First-principles data

NaCaBe2B2O6F in Cc by r2SCAN meta-GGA → mean electron mass 0.58 m_e
HgInPSe in R3m, (11-20) surface, 8.4 Å film by HSE06 hybrid DFT → computed band gap 1.69 eV
Al2Ge2O7 in P21/c by r2SCAN meta-GGA → distance to the next valence band 0.00 eV
AgICl in C2/m by r2SCAN+rVV10 → nearest neighbours (Ag–Cl) 2.52 Å, nearest neighbours (Ag–I) 2.80 Å
Rh17CrV36C18 in P-6m2 by r2SCAN meta-GGA → density 7.81 g/cm³, energy above competing phases 23 meV/atom, cohesive energy 6.11 eV/atom, states at Fermi level 0.72 per eV per atom
Ta6AlC3S6 in C2/m by r2SCAN meta-GGA → permittivity at 633 nm (ε1) 6.7, permittivity at 633 nm (ε2) 5.9
CrNa2KBr6 in R3 by r2SCAN+U+rVV10 → effective density of valence states at 300 K 1.2e+21 per cm³, distance to the next valence band of its spin 0.00 eV, distance to the valence top of the other spin 0.05 eV
WGe2 in Pnma by r2SCAN meta-GGA → plasma energy 1.6 eV, root mean square Fermi speed 0.38 ×10⁶ m/s, states of both spins at Fermi level 0.11 per eV per atom, electron phonon coupling lambda 0.08, transport electron phonon coupling 0.09, phonon energy below which half of the transport coupling lies 23 meV